Calculated properties

We ran r2SCAN on AgGa3Mg4 in Pmma and found that its Re εr at 633 nm wavelength is -25 and its imaginary permittivity ε″ at 633 nm is 12.
When Ge2LuMn2 in I4/mmm is calculated with PBEsol, the plasma energy of the carriers of each spin is 1.6 eV, the single-spin density of states at the Fermi energy is 0.34 per eV per atom, the electron–phonon coupling constant λ for each spin channel is 0.40 and the electron–phonon transport coupling constant λtr for carriers of either spin is 0.42.
When BiFO3S in P2_1/m is calculated with HSE06, the theoretical energy band gap is 4.38 eV.
We ran r²SCAN+rVV10 on F2HfO6P2 in P-3m1 and found that its convex hull distance ΔE_hull is 0.0 meV/atom, its atomisation energy per atom is 5.98 eV atom⁻¹, its theoretical density is 4.26 g cm⁻³ and its formation enthalpy with spin-orbit coupling is -3.006 eV atom⁻¹.
When AuInNi2 in I-4m2 is calculated with PET-OMat-S (machine-learned potential), the formation energy from the elements is -0.05 eV atom⁻¹.
When Ag2S2Se2SiSr in C2 is calculated with r2SCAN, the incompressibility is 45 GPa.
We ran r²SCAN+rVV10 with HSE06 band edges on monoclinic MnPS3(001) with a rhombohedral Al2O3(01-12) overlayer and found that its barrier height for holes going from Al2O3 to MnPS3 is -1.33 eV and its barrier height for electrons going from MnPS3 to Al2O3 is 3.88 eV.
We ran r2SCAN on Cu3Ni4Rh in P2/c and found that its spontaneous magnetization is 0.41 T and its electron spin polarisation at εF is -58 %.
We ran r²SCAN+rVV10 on face-centered cubic Ag(111) on monoclinic Bi2Se3O10(110) (remark: this method failed a lab check: work of separation) and found that its separation work is 0.451 J/m².
We ran r²SCAN+rVV10 on Br4In2NaRb in P2/m and found that its first-neighbor distance r(Na–Br) is 3.07 Å, its first-neighbor distance r(In–Br) is 3.23 Å and its first-neighbor distance r(Rb–Br) is 3.29 Å.
We ran r2SCAN on MnTiZr in Imma and found that its Vzz at the Zr nucleus is 1.44 ×10²¹ V/m², its ηQ(Zr) is 0.06, its magnitude of CQ(Zr) is 6.12 MHz, its highest zero-field quadrupole resonance frequency of the Zr nuclei is 1.83 MHz, its Vzz at the Ti nucleus is 0.61 ×10²¹ V/m² and its ηQ(Ti) is 0.48.
When electrons in Cs2PtH6 in Fm-3m is calculated with HSE06 + spin-orbit coupling, the Seebeck coefficient at 600 K and a carrier concentration of 1e+18 cm⁻³ is -690 uV/K, the Seebeck coefficient at 600 K and a carrier concentration of 1e+19 cm⁻³ is -492 uV/K, the Seebeck coefficient at 600 K and a carrier concentration of 1e+20 cm⁻³ is -296 uV/K and the Seebeck coefficient at 600 K and a carrier concentration of 1e+21 cm⁻³ is -117 uV/K.
When K2LiNaSSe in Pmm2 is calculated with r2SCAN, the largest K–ligand distance in the first coordination shell is 3.486 Å.
When hole carriers in AgCaFSe in P4/nmm is calculated with HSE06 + spin-orbit coupling, the maximum power factor per unit relaxation time (PF/τ) at 300 K is 16 ×10¹⁰ W/(m K² s), the maximum power factor per unit relaxation time (PF/τ) at 600 K is 42 ×10¹⁰ W/(m K² s) and the maximum power factor per unit relaxation time (PF/τ) at 900 K is 62 ×10¹⁰ W/(m K² s).
We ran r2SCAN on Bi2O2S3Sr2 in C2/m and found that its formation energy from the elements is -1.72 eV atom⁻¹.
When a (0 0 1)-oriented surface of Ca2O4Si in C2/c (8.9 Å thick) is calculated with r²SCAN+D3(BJ), the surface ionisation energy is 6.79 eV.
We ran full matrix elements in PBEsol, on HSE06's bands on Ag2Cu2S4Ti in I-42m (carriers: both) and found that its μn computed using full matrix elements is 58 cm²/Vs and its hole mobility calculated with full matrix elements is 20 cm²/Vs.
We ran r²SCAN+rVV10 with HSE06 band edges on Dy on Na's site in NaDySe2 in R-3m (in the growth that favours it most) (remark: further charges may be stable) and found that its formation energy (EF = Eg/2) is -1.55 eV.
We ran r2SCAN on Si on Hf's site next to Ti on Hf's site in HfSiO4 in I41/amd (remark: the host may rearrange around Si_Hf–Ti_Hf(+2); the host may rearrange around Si_Hf(+2)) and found that its binding energy Eb for (Si_Hf–Ti_Hf)^{••} from Si_Hf^{••} + Ti_Hf^{×} (isolated defects minus complex) is 0.36 eV.
When InO6Sr2Zr in P2_1/c is calculated with r2SCAN, the spontaneous magnetization is 0.083 T and the electron spin polarisation at εF is -100 %.
When Cl4InPbRb in I4mm is calculated with HSE06, the theoretical direct band gap is 3.38 eV, the theoretical E_gap with SO coupling is 2.45 eV and the theoretical minimum vertical band gap in the presence of SOC is 2.45 eV.
We ran r2SCAN on Cr3Cu2MnSe8 in R-3m and found that its spontaneous magnetization is 0.47 T and its electron spin polarisation at εF is 61 %.
We ran r²SCAN+U on Al3FeO8Zn2 in R-3m and found that its Néel transition temperature is 22 K, its magnetic transition temperature (MFA) is 39 K, its Weiss temperature θW is -69 K, its spin-wave bandwidth is 5.6 meV, its maximum spin-wave velocity is 4.0 km s⁻¹ and its lowest magnon velocity is 0.79 km s⁻¹.
We ran r²SCAN with HSE06 band edges on the F self-interstitial (F_i) in B6F2O11Sr3 in P2_1 and found that its ZPL (e⁻ capture at q = 0) is 6.21 eV, its reorganization energy for electron capture by the q = 0 defect is 2.73 eV, its free-to-bound emission peak (radiative electron capture, initial q = 0) is 3.48 eV and its 300 K emission peak width (FWHM) for capture of a CBM electron by the 0 charge state is 1.12 eV.